According to r²SCAN, NbVW<sub>6</sub> in P4/mmm, #123 (remark: metallic, and in good metals electrons carry most of the heat) has a bulk over shear modulus of 2.27, a longitudinal sound speed of 5.26 km/s, a transverse sound speed of 2.77 km/s, a mean sound speed of 3.10 km/s, a Debye temperature of 368 K and a minimum lattice thermal conductivity of 0.96 W/(m K).
According to r2SCAN+rVV10, La<sub>4</sub>As<sub>3</sub> in R-3m, #166 has a plasma frequency of 1.84 eV, a rms Fermi velocity of 3.06 ×10⁵ m/s, a resistivity times mean free path of 48.1 ×10⁻¹⁶ Ω m², a lowest plasma frequency of 1.36 eV, a highest plasma frequency of 2.04 eV and a resistivity times mean free path along best axis of 39.5 ×10⁻¹⁶ Ω m².
At the PBEsol level, MgIn<sub>2</sub>HfO<sub>6</sub> in R3, #146 shows a shear modulus (Hill average) of 68.73 GPa, a Young's modulus (Hill average) of 180.3 GPa, an elastic constant C11 of 277.7 GPa, an elastic constant C12 of 136.3 GPa and an elastic constant C13 of 101.2 GPa.
According to PBEsol, LiNbIrAl in P-43m, #215 has an energy of formation of -0.4 eV/atom.
At the r²SCAN level, SbAlO<sub>3</sub> in R3m, #160 shows a static permittivity of 16.
According to r2SCAN+SOC, WSeS in P-3m1, #164 (remark: The undoped crystal's own electrons and holes change the coefficient by 10 μV/K or more up to 10¹⁸ per cm³ at 600 K and up to 10¹⁹ at 900 K, and the second set's often at heavier doping and lower temperature too. Those values hang on the gap, and on giving electrons and holes the same relaxation time. r2SCAN usually makes a gap too narrow. HSE06 gives these bands a gap of 0.96 eV) has a undoped conductivity over relaxation time (a, 600 K) of 0.011 ×10¹⁸ per Ω m s and a undoped conductivity over relaxation time (a, 900 K) of 0.18 ×10¹⁸ per Ω m s.
At the HSE06 level, Cd<sub>2</sub>Ge<sub>2</sub>AsP<sub>3</sub>(11-1) in C2, #5 (P-terminated, with CdGe beneath, from the bulk band edges) shows a surface ionization energy of 5.4 eV.
At the r2SCAN+SOC level, AgCo<sub>2</sub>F<sub>12</sub> in P-1, #2 shows a magnetic anisotropy constant of 0.10 MJ/m³, a magnetic anisotropy energy of 0.058 meV per magnetic atom, a magnetic anisotropy field of 0.45 T, a magnetic hardness parameter of 0.62, a bound on the energy product of 67 kJ/m³ and a spin magnetisation of 0.58 T.